DFT results

| Compound | Symmetry | System | Method | Remark | Result |
|---|---|---|---|---|---|
| thulium manganese oxide TmMn2O5 | Pbam | - | r2SCAN | - | E_f -2.8 eV atom⁻¹ |
| rubidium lithium uranium selenide Rb3LiU2Se6 | C2/m | - | HSE06 | - | computed Eg 2.1 eV |
| RhPS | Pca21 | light: 405, lifetime: 1, gap: G0W0, bands: semilocal | G₀W₀@r²SCAN, with r²SCAN's spin-orbit correction | - | computed absorber band gap in the cell 2.08 eV |
| V3Sn intermetallic | Cmcm | - | r²SCAN, from the optical spectrum | - | free-carrier plasma energy 2.87 eV |
| Li4GeO4 | Cmcm | native germanium interstitial (Ge_i), in the growth that favours it most | r²SCAN with HSE06 band edges | - | ΔEf(q = 0) with the Fermi energy at the VBM 6.37 eV; ΔEf(q = -1) with the Fermi energy at the VBM 11.13 eV |
| lanthanum yttrium zinc telluride La2YZnTe5 | Cmc21 | - | r²SCAN+rVV10 | - | DOS at EF with SOC 0.24 per eV per atom |
| CsHoSiS4 | P212121 | - | r²SCAN+rVV10 and r²SCAN | - | maximum thickness-shear electromechanical coupling coefficient k² 0.0 %; maximum effective transverse piezoelectric coefficient e31,f 0.04 C/m²; largest energy harvesting figure of merit e31,f²/ε 0.02 GPa |
| Zr2SeS3 | C2/m | vacant zirconium site (VZr), site 4i at 0.25 0 0.63 | r²SCAN+rVV10 with HSE06 band edges | further charges may be stable | (+2/0) thermodynamic transition level above the valence band edge 0.43 eV; (+2/0) thermodynamic transition level below the conduction band edge 0.91 eV; (0/-2) thermodynamic transition level above the valence band edge 0.97 eV; (0/-2) thermodynamic transition level below the conduction band edge 0.37 eV; (-2/-4) thermodynamic transition level above the valence band edge 1.13 eV; (-2/-4) thermodynamic transition level below the conduction band edge 0.21 eV |
| ErNi6Pt24Pb | P4/mmm | - | r2SCAN | - | shear modulus 65 GPa; Young modulus 177 GPa |
| hexagonal GaN(10-10) on a GdNbO4(110) substrate | - | - | r²SCAN+rVV10 with HSE06 band edges | 4f levels left out | valence band step from the substrate to the film 1.53 eV; conduction band step from the substrate to the film -0.46 eV |
| K2CeSi6O15 | C2/c | - | r2SCAN | - | elastic modulus c44 4.7 GPa; elastic modulus c55 30.6 GPa; elastic modulus c66 33.1 GPa; elastic modulus c15 0.8 GPa; elastic modulus c25 7.6 GPa; elastic modulus c35 -2.6 GPa |
| lanthanum aluminum telluride LaAl3Te6 | C2/m | - | r²SCAN+rVV10 | - | E_f -0.8 eV atom⁻¹ |